First-principles data

With MACE-MPA-0 (machine-learned potential), we obtain for rhombohedral cesium tin phosphide (CsSnP) (R3m, No. 160) an elastic stiffness constant C44 of 15.83 GPa, a Poisson's ratio (Voigt–Reuss–Hill average) of 0.243, a longitudinal wave speed cL in a polycrystal of 3.263 km/s, a vt (polycrystal) of 1.902 km/s and a ΘD (elastic) of 194.8 K.

With rVV10, we obtain for Sn_Pd in 1T-palladium diselenide (P3̄m1, No. 164) (substitution level 1/9) an energy of substitution of 0.1 eV.

With dielectric-dependent PBE0, we obtain for the B₂Ca₂O₅/GaN insulator-semiconductor interface (remark: a learned potential made the glass) a calculated insulator band gap of 7.247 eV.

With rigid-ion Morse (force field), we obtain for Ca2ZnO3 (Pnma) an atomic volume of 12 Å^3/atom.

With DFT (r2SCAN), we obtain for the (010) surface of ScHf5C6 (C2/m) (9.8 Å film) a specific surface energy of 3.7 J/m².

With Ziman's formula (on r2SCAN's electron-phonon coupling, with PBEsol's spin-orbit correction), we obtain for hexagonal intermetallic Th₃Ru₂Al₄ (P6̄, No. 174) a relative temperature coefficient of the electron-phonon resistivity, d(ln ρ)/dT, at 300 K of 0.356 % per K.

With r2SCAN+rVV10, we obtain for monoclinic potassium lanthanum samarium sulfide (K₃La₂SmS₆) (C2/m, No. 12) a shortest Sm–S distance of 2.83 Å, a shortest La–S distance of 2.90 Å and a shortest K–S distance of 3.20 Å.

With hybrid DFT (HSE06), we obtain for the monoclinic intermetallic TaRh (001) surface (P2/m, No. 10) (11.3 Å slab) a near-Fermi-level density of states (DOS, window half-width ≈ 0.2 eV) of 0.531 states/eV per atom.

Calculations on orthorhombic intermetallic MnCu₂ (Cmme, No. 67) with DFT (r2SCAN) yield a maximum on-site magnetic moment of 3.75 μ_B, a volume magnetization μ0M of 0.00 T, a magnitude of the spin polarization at the Fermi level of 0.00 % and an energy of the lowest non-ferromagnetic order relative to the ferromagnetic state of -140 meV per magnetic atom.

With vdW-DF2, we obtain for orthorhombic iron cobalt nickel germanide (Fe₂CoNiGe₈) (Immm, No. 71) a magnetization M of 0.1 μ_B/atom.

With WC, we obtain for InSb (Cmcm) (+2% biaxial strain in the (100) plane) a near-Fermi-level density of states (DOS, window half-width ≈ 0.4 eV) of 0.429 states/eV per atom.

With r2SCAN+U+rVV10, we obtain for triclinic FeAuBrCl₃ (P1, No. 1) a calculated Eg^dir of 1.76 eV and a calculated band gap with SOC of 1.52 eV.

With DFT (r2SCAN), we obtain for La4PdZn3 (P4/mmm) a ħω_p (intraband, unscreened) of 3.66 eV, a smallest eigenvalue of the unscreened plasma frequency tensor of 2.65 eV, a ħω of the lowest plasmon of 11.51 eV, a plasmonic quality factor −ε1/ε2 at 633 nm of 0.23, an αs (opaque sample) of 39 % and a daylight transmission at 10 nm thickness of 24 %.

With r2SCAN+SOC, we obtain for n-type conduction in tetragonal Be₂TeSe (I4̄2d, No. 122) a thermopower at 300 K for a doping level of 1e+18 cm⁻³ of -477 uV/K, a thermopower at 300 K for a doping level of 1e+19 cm⁻³ of -282 uV/K, a thermopower at 300 K for a doping level of 1e+20 cm⁻³ of -111 uV/K and a thermopower at 300 K for a doping level of 1e+21 cm⁻³ of -28 uV/K.

With r2SCAN+rVV10, we obtain for the (112̄0) facet of rhombohedral gallium telluride (Ga₇Te₁₀) (R32, No. 155) (outermost layer Te, subsurface 2 Te, from the bulk band edges) a surface ionization potential of 5.1 eV.

With r2SCAN+rVV10, we obtain for monoclinic La₃SbTe₂ (C2/c, No. 15) a mean energy of the filled antimony 5p states measured from the Fermi level of -2.53 eV, an occupation n_5s per Te atom of 1.6, a mean energy of the filled tellurium 5s states measured from the Fermi level of -12.18 eV, an occupation n_5p per Te atom of 4.4 and a mean energy of the filled tellurium 5p states measured from the Fermi level of -3.94 eV.

Calculations on monoclinic palladium germanide (Pd₅Ge) (C2/m, No. 12) with linear response in r2SCAN yield an EPC constant λ calculated with r2SCAN of 0.21.

With DFT (r2SCAN), we obtain for rhombohedral cesium mercury zinc fluoride (Cs₂Hg₃ZnF₁₂) (R3̄m, No. 166) a formation energy per atom of -2.0 eV/atom.

Calculations on monoclinic barium palladium uranium sulfide (Ba₂PdUS₆) (C2/m, No. 12) with r2SCAN+rVV10 yield an electron mass parallel to the c-axis of 2.8 m₀ and an electron m* (∥ b) of 3.2 m₀.

With DFT (r2SCAN), we obtain for orthorhombic intermetallic La₂Cu₃In (Fmmm, No. 69) an interband ε2 at 3 eV of 8.3 and an interband ε2 at 5 eV of 6.2.

With DFT (r2SCAN), we obtain for the (001) facet of triclinic dysprosium copper tungsten oxide (DyCuW₂O₈) (P1̄, No. 2) (outermost layer half a plane of Cu, subsurface O) a Cu surface-atom displacement along the outward normal, referenced to the slab center of -0.60 Å.

Calculations on Pm_Ga in triclinic gallium aluminum oxide (Ga₇AlO₁₂) (P1̄, No. 2) (site multiplicity 2, Wyckoff letter i, coordinates 0.28, 0.04, 0.04) with r2SCAN with HSE06 band edges yield a ZPL (e⁻ capture at q = +1) of 3.55 eV, a reorganization energy for electron capture by the q = +1 defect of 1.14 eV, an average phonon energy for electron capture in charge state +1 of 59 meV, a HR factor S, lower limit (e⁻ capture, charge state +1) of 19.3, a configuration-coordinate crossing-point barrier for electron capture by the +1 charge state of 1.26 eV and a vertical emission energy for radiative electron capture by the +1 state of 2.40 eV.

Calculations on monoclinic nickel ultraphosphate (P2₁/c, No. 14) with r2SCAN+U yield a convex hull distance ΔE_hull of 0.0 meV per atom and a density of 2.86 g cm⁻³.

Calculations on tetragonal copper manganese sulfide (CuMnS₂) (P4̄m2, No. 115) with DFT (r2SCAN) yield a C_abs/V of a small sphere in water (400–700 nm) of 7.2 μm²/μm³ and a C_abs/V of a small sphere in water (700–1350 nm) of 30 μm²/μm³.